{"formula": "W4Ti", "sg": "No. 12", "xc": "EAM (force field)", "volume of the conventional unit cell (Z = 2) [Å³]": 162.5}
{"formula": "Ga5Ca", "sg": "No. 139", "xc": "r2SCAN", "volume of the conventional unit cell [Å³]": 478.6, "number of atoms in the cell": 24}
{"formula": "Ba2AlTaO6", "sg": "Fm-3m", "xc": "MACE-MPA-0 (machine-learned potential)", "volume of the conventional unit cell (Z = 4) [Å³]": 521.3, "volume per atom [Å³]": 13.03}
{"formula": "Li4Br3Cl", "sg": "Pm-3m", "xc": "PBE", "volume of the conventional unit cell [Å³]": 160.1, "number of formula units Z": 1, "volume per atom [Å³]": 20.01}
{"formula": "Ga5MgPt4", "sg": "No. 8", "xc": "PET-OMat-S (machine-learned potential)", "volume of the conventional unit cell (20 atoms) [Å³]": 342.9}
{"formula": "BiPd6Ca", "sg": "No. 38", "xc": "SevenNet-l3i5 (machine-learned potential)", "volume of the conventional unit cell [Å³]": 845.5, "number of atoms in the cell": 48}
{"formula": "MoCo", "sg": "Pmma", "xc": "MACE-MPA-0 (machine-learned potential)", "volume of the conventional unit cell (4 atoms) [Å³]": 51.56, "volume per atom [Å³]": 12.89}
{"formula": "Cu2Th2Se", "sg": "No. 166", "xc": "r2SCAN", "volume of the conventional unit cell (hexagonal axes, Z = 3) [Å³]": 342.4}
{"formula": "CaZrIrAl", "sg": "F-43m", "xc": "HSEsol", "volume of the conventional unit cell (Z = 4) [Å³]": 282.0}
{"formula": "SnNi2Ti2Sb", "sg": "No. 122", "xc": "r2SCAN", "volume of the conventional unit cell (Z = 4) [Å³]": 411.8}
{"formula": "GaNiMg2Ba", "sg": "No. 123", "xc": "r2SCAN", "volume of the conventional unit cell (Z = 1) [Å³]": 117.8}
{"formula": "HgCa4O5", "sg": "No. 87", "xc": "mBEEF", "volume of the conventional unit cell [Å³]": 287.3, "number of atoms in the cell": 20, "volume per atom [Å³]": 14.37}
{"formula": "AlGa2ScO6", "sg": "No. 148", "xc": "r2SCAN", "volume of the conventional unit cell (hexagonal axes, 30 atoms) [Å³]": 306.9}
{"formula": "Hf3Se2S4", "sg": "No. 12", "xc": "r2SCAN+rVV10", "volume of the conventional unit cell [Å³]": 421.2, "number of atoms in the cell": 18}
{"formula": "AgAsS2", "sg": "No. 9", "xc": "PBE", "volume of the conventional unit cell (Z = 4) [Å³]": 377.4}
{"formula": "GaIn2P2As", "sg": "No. 44", "xc": "PBEsol", "volume of the conventional unit cell [Å³]": 292.8, "number of formula units Z": 2}
{"formula": "CoFe15", "sg": "No. 221", "xc": "MACE-MPA-0 (machine-learned potential)", "volume of the conventional unit cell (Z = 1) [Å³]": 189.9}
{"formula": "Cu2Pd5Mg", "sg": "No. 139", "xc": "r2SCAN+rVV10", "volume of the conventional unit cell (Z = 2) [Å³]": 224.6, "volume per atom [Å³]": 14.04}
{"formula": "TiS", "sg": "P4/nmm", "xc": "r2SCAN+rVV10", "volume of the conventional unit cell (4 atoms) [Å³]": 61.80, "volume per atom [Å³]": 15.45}
{"formula": "AlCuP2Se6", "sg": "No. 146", "xc": "r2SCAN+rVV10", "volume of the conventional unit cell (hexagonal axes) [Å³]": 689.7, "number of formula units Z": 3}
{"formula": "Ga2SeS", "sg": "No. 164", "xc": "PBE+D3(BJ)", "volume of the conventional unit cell [Å³]": 183.7, "number of formula units Z": 2, "volume per atom [Å³]": 22.96}
{"formula": "CoTaGe", "sg": "No. 216", "xc": "r2SCAN", "volume of the conventional unit cell (Z = 4) [Å³]": 181.7, "volume per atom [Å³]": 15.14}
{"formula": "NiPu", "sg": "No. 63", "xc": "r2SCAN", "volume of the conventional unit cell [Å³]": 156.9, "number of atoms in the cell": 8}
{"formula": "neodymium hydroxide", "sg": "No. 176", "xc": "r2SCAN+rVV10", "volume of the conventional unit cell [Å³]": 131.9, "number of atoms in the cell": 14}